monoclinic Y6P2NS3 (C2/m) / DFT (r2SCAN) / lightness in the CIE L*a*b* color space: 40 / colour parameter a*: 20 / CIE b*: -20 / CIELAB chroma: 29
tetragonal MgAu6Ga (P4/mmm) / DFT (r2SCAN) / second-order elastic constant C11: 137 GPa / second-order elastic constant C12: 128 GPa / second-order elastic constant C13: 120 GPa / second-order elastic constant C33: 135 GPa / second-order elastic constant C44: 13.8 GPa / second-order elastic constant C66: 23.2 GPa
triclinic C9H19Br2N3O5Pt (P-1) / r2SCAN+rVV10 / heat of formation: -0.42 eV atom⁻¹
tetragonal Sr2Pd4CuGe3 (P-4m2) / DFT (r2SCAN) / volume per atom: 19.4 A^3/atom
monoclinic Ag2CdSnS4 (Pc), Sn_Cd / r2SCAN+rVV10 with HSE06 band edges (remark: further charges may be stable) / (2+/0) charge transition level above the VBM: 0.78 eV / (2+/0) charge transition level below the CBM: 0.81 eV
tetragonal Sr7TaO8 (I4/mmm), dopants far apart / WC (remark: doubtful) / net spin magnetic moment per cell: 0.228 μ_B / largest local magnetic moment (spin contribution): 0.129 μ_B
orthorhombic PdSe2, temp. 600 K / r2SCAN+rVV10 / median phonon group velocity (heat-carrying modes, κ_max direction): 2.0 km s⁻¹ / median phonon scattering time for heat-carrying modes in the direction of best heat conduction: 7.2 ps
rhombohedral Ga2Ti5N3 (R-3m) / DFT (r2SCAN) / optical dielectric constant (real part, 633 nm): -2.4 / imaginary relative permittivity (2nk) at 633 nm: 22